Calculated properties

DFT (r2SCAN) gives TiW₂Re (F4̄3m, no. 216) a volume of the conventional unit cell of 246.7 Å³, a number of formula units Z of 4 and a volume per atom of 15.42 Å³.
DFT (LDA) predicts that alpha-germanium monotelluride (R3m, no. 160) has a volume of the conventional unit cell (hexagonal axes) of 153.6 Å³ and a number of atoms in the cell of 6.
r²SCAN+U predicts that RbNiCrF₆ (P312, no. 149) has a volume of the conventional unit cell (9 atoms) of 145.3 Å³ and a volume per atom of 16.15 Å³.
DFT-PBE predicts that YLaAl2O6 (P-3m1) has a volume of the conventional unit cell of 128.6 Å³ and a number of formula units Z of 1.
DFT (r2SCAN) gives TeSnO₄ (P2₁3, no. 198) a volume of the conventional unit cell (24 atoms) of 408.8 Å³.
BEEF-vdW predicts that Mg₂ScSn₃ (Cmmm, no. 65) has a volume of the conventional unit cell (Z = 2) of 284.1 Å³.
DFT (r2SCAN) predicts that Heusler YAu2In (Fm-3m) has a volume of the conventional unit cell (16 atoms) of 335.8 Å³.
r²SCAN+U predicts that Mn₆AuAs₇O₂₄ (P2₁/m, no. 11) has a volume of the conventional unit cell (Z = 2) of 987.2 Å³ and a volume per atom of 12.99 Å³.